Simulation summary

r2SCAN+rVV10 gives Cs2Se5 [P212121] a magnetic moment of 0.0 μB/atom.
PBEsol gives zirconium titanate [P-42_1m] (-1% uniaxial strain parallel to [001]) a volume of 11 Å³/atom.
r2SCAN+rVV10 with HSE06 band edges predicts that Fm-3m Pt(110) on Ia-3 Sc2O3(110) (remark: this method failed a lab check: a barrier's change between two metals on one substrate) has an electron barrier of 2.60 eV and a hole barrier of 3.09 eV.
r2SCAN+rVV10 predicts that MoTlRbS4 [Cmcm] has a formation energy of -0.8 eV/atom.
r2SCAN+rVV10 with HSE06 band edges gives a Cu2WS4/MoSi2N4 heterobilayer (remark: this method failed a lab check: barrier for holes) a hole barrier from the lower sheet into the upper of 0.402 eV.
r2SCAN+rVV10 gives ZnBa2PN [P2_1/m] an elastic constant (C44) of 31.3 GPa, an elastic constant (C55) of 24.9 GPa, an elastic constant (C66) of 19.3 GPa, an elastic constant (C15) of 0.1 GPa, an elastic constant (C25) of 0.7 GPa and an elastic constant (C35) of 10.9 GPa.
r2SCAN+rVV10 predicts that C7H6N4O4 [P-1] has an electron density of states mass of 4.3 m_e, an effective density of conduction states at 300 K of 2.2e+20 per cm³, a distance to the next conduction band of 0.01 eV, a hole mass of 4.1 m_e, a hole density of states mass of 4.1 m_e and an effective density of valence states at 300 K of 2.1e+20 per cm³.
r2SCAN gives V4GeC2S [P-6m2] a width of hyperbolic range of 0.00 eV and a mean interband ε2 from 800 to 2500 nm of 50.
HISS gives TiHfCN [Pmma] a density of states within about 0.2 eV of the Fermi level of 0.321 states/eV per atom.
r2SCAN predicts that Zr2Zn [I4/mmm] has a phonon-limited resistivity at 300 K along the best direction in r2SCAN of 45.86 μΩ cm, a ratio of the highest to the lowest resistivity by direction in r2SCAN of 1.59, a phonon-limited resistivity at 77 K by Ziman's formula in r2SCAN of 9.69 μΩ cm, a rise of the phonon-limited resistivity with temperature at 300 K in r2SCAN of 0.352 % per K, a Drude lifetime of the electrons at 300 K in r2SCAN of 5.6 fs and a plasma energy in r2SCAN of 4.07 eV.
r2SCAN gives RhNb5 [Cmmm] an absorption of a small sphere in water (400 to 700 nm) of 10 μm²/μm³ and an absorption of a small sphere in water (700 to 1350 nm) of 2.7 μm²/μm³.
r2SCAN gives ZnNi3La2 [Fmmm] a formation energy of -0.3 eV/atom.
HSE06@PBE predicts that HfZr3O8 [P1] (-0.75% biaxial strain in the (001) plane) has a calculated band gap of 5.9 eV.
r2SCAN gives Sc4Cu3Zn [Pmmm] a field gradient Vzz (Zn) of 0.11 ×10²¹ V/m², a field gradient's asymmetry (Zn) of 0.82, a quadrupole coupling size (Zn) of 0.324 MHz and a highest NQR line (Zn) of 0.088 MHz.
r2SCAN predicts that ThNaKF6 [P-3] has an electrons per atom (filled shells, F 2p) of 5.6 and a band centre from the valence band top (filled shells, F 2p) of -1.07 eV.
r2SCAN gives GaCuPtHf [F-43m] a colour CIELAB (L*) of 76, a colour CIELAB (a*) of 7, a colour CIELAB (b*) of 7 and a colour CIELAB (C*) of 10.